{"compound": "Na4WO5", "space_group": "P-1", "method": "r²SCAN+U", "mass per unit volume [g/cm3]": 4.97, "energy above the convex hull of competing phases [meV per atom]": -136}
{"compound": "tetragonal MgInAlSe4", "space_group": "I-4, tetragonal", "method": "r²SCAN+rVV10", "energy separation between the two highest valence bands [eV]": 0.00}
{"compound": "tetragonal MgHf3Pd12", "space_group": "P4/mmm, tetragonal", "method": "r²SCAN", "average Bader charge of Mg [e]": 1.60, "average Bader charge of Hf [e]": 1.84, "average Bader charge of Pd [e]": -0.59}
{"compound": "monoclinic Ca3ZrTi2Si3O15", "space_group": "C2/c, monoclinic", "method": "PBE0", "enthalpy of formation [eV/atom]": -3.2}
{"compound": "tetragonal ordered In0.5Al0.5P", "space_group": "P-4m2, tetragonal", "system": "P on the Al site, under the most favorable growth conditions for the defect", "method": "r²SCAN with HSE06 band edges", "E_f(q = +2, EF = E_VBM) [eV]": -0.20, "E_f(q = +1, EF = E_VBM) [eV]": 0.80, "E_f(q = 0, EF = E_VBM) [eV]": 2.07, "E_f(q = -1, EF = E_VBM) [eV]": 3.89, "E_f(q = -2, EF = E_VBM) [eV]": 6.21}
{"compound": "Fe2B3", "space_group": "P63/mmc", "method": "r²SCAN", "absorptive part of the interband relative permittivity at 3 eV": 17, "absorptive part of the interband relative permittivity at 5 eV": 8.3}
{"compound": "wurtzite ZnO", "space_group": "P6_3mc, hexagonal", "system": "defect pair of Li replacing Zn and N replacing O", "method": "HSE06", "remark": "the host may rearrange around Li_Zn–N_O(+4)", "metastable transition level (3+/4+) above Ev [eV]": 0.49, "metastable transition level (3+/4+) below Ec [eV]": 2.04}
{"compound": "cubic Fr2TlInCl6", "space_group": "Fm-3m, cubic", "method": "HLE16", "mean clamped-ion dielectric constant": 2.617, "polarization-averaged long-wavelength refractive index": 1.618, "birefringence Δn (ne − no)": 0.000}
{"compound": "Fr2TbAgBr6", "space_group": "Fm-3m", "method": "r²SCAN+rVV10 shifted to the HSE06 gap", "remark": "4f levels left out", "refractive index in the long-wavelength limit": 1.86, "electronic part of the relative permittivity (εel)": 3.48, "589 nm refractive index": 1.91, "Abbe number Vd": 29, "direct absorption edge (α = 1 μm⁻¹) [eV]": 5.05, "calculated energy difference ΔE (absorption onset minus band gap) [eV]": 0.53}
{"compound": "orthorhombic CaIn2S4", "space_group": "Cccm, orthorhombic", "method": "r²SCAN", "mean Bader atomic volume of calcium [Å3]": 14.5, "mean Bader atomic volume of indium [Å3]": 17.4, "mean Bader atomic volume of sulfur [Å3]": 29.9}
{"compound": "tetragonal VCoPt6", "space_group": "P4/mmm, tetragonal", "method": "r²SCAN", "bulk modulus B [GPa]": 252}
{"compound": "Zn2PdO4", "space_group": "Imma", "method": "r²SCAN + spin-orbit coupling", "remark": "The undoped crystal's own electrons and holes change the coefficient by 10 μV/K or more up to 10¹⁸ per cm³ at 300 K, up to 10²⁰ at 600 K and up to 10²⁰ at 900 K, and the second set's often at heavier doping and lower temperature too. Those values, of which some even have their sign reversed, hang on the gap, and on giving electrons and holes the same relaxation time. r2SCAN usually makes a gap too narrow. HSE06 gives these bands a gap of 1.53 eV", "Seebeck coefficient α at room temperature without doping [μV/K]": -261, "Seebeck coefficient α at 600 K without doping [μV/K]": -170, "Seebeck coefficient α at 900 K without doping [μV/K]": -131}
{"compound": "amorphous silicon aluminum oxynitride (Si0.58Al0.42O1.131N0.44)", "method": "r²SCAN+rVV10", "remark": "a learned potential made the glass; this method failed its lab check; its conductivities tend to be low", "vibrational thermal conductivity at 600 K in the Allen–Feldman model [W m-1 K-1]": 1.48}
{"compound": "ScAl2Si", "space_group": "I-4m2", "method": "PBEsol", "lowest Γ-point phonon frequency excluding acoustic modes (imaginary reported as negative) [cm-1]": 141.2, "300 K lattice-scattering resistivity in the basal plane [μΩ-cm]": 12.65, "ρph(300 K) along c [μΩ-cm]": 13.39, "electron-phonon coupling strength λ": 0.298, "electron mean free path (EMFP) at room temperature [nm]": 11.42}
{"compound": "Pm-3m NiAl(110) on I4mm BaSrTi2O6(100) [perovskite (110)]", "method": "r²SCAN+rVV10", "shortest nearest-neighbour distance across the interface [Å]": 1.80, "interface dipole [eV]": 1.02}
{"compound": "Pt3Si", "space_group": "Pnma", "system": "dilute Ga solute", "method": "r²SCAN", "remark": "it replaces Si", "ΔH_soln (at solute saturation) [eV]": -0.13, "misfit volume ΔV [Å³ per solute atom]": 1.2}
{"compound": "monoclinic ordered LaGe0.5Si0.5", "space_group": "C2/m, monoclinic", "method": "r²SCAN", "normalized volume derivative of the magnetic moment, (V/M)(dM/dV)": 5.75, "incompressibility K [GPa]": 64.3}
{"compound": "hexagonal HfPtIn", "space_group": "P-62c, hexagonal", "method": "r²SCAN", "optical reflectivity R at 450 nm [%]": 50, "optical reflectivity R at 550 nm [%]": 55, "optical reflectivity R at 633 nm [%]": 54, "optical reflectivity R at 650 nm [%]": 54}
{"compound": "Sc2IrIn8", "space_group": "P4/mmm", "method": "r²SCAN", "calculated Eg (with SOC) [eV]": 0.00}
{"compound": "tetragonal YHfZr6Cu4", "space_group": "I4mm, tetragonal", "method": "PBEsol", "volume per atom [Å³/atom]": 19}
{"compound": "PtCu2", "space_group": "P-62m", "method": "PBEsol", "enthalpy of formation [eV/atom]": 0.0}
{"compound": "tetragonal LaFe2B2", "space_group": "I4/mmm, tetragonal", "method": "r²SCAN", "occupation n_2p per B atom": 2.6, "occupied B 2p band center relative to the Fermi level [eV]": -3.04}
{"compound": "Ba2InO3Cl", "space_group": "P4/nmm", "method": "r²SCAN", "volume per atom [Å³/atom]": 19}
{"compound": "orthorhombic BaMgZn2Ga", "space_group": "Imm2, orthorhombic", "method": "r²SCAN", "absorptive part of the interband relative permittivity at 3 eV": 12, "absorptive part of the interband relative permittivity at 5 eV": 3.9}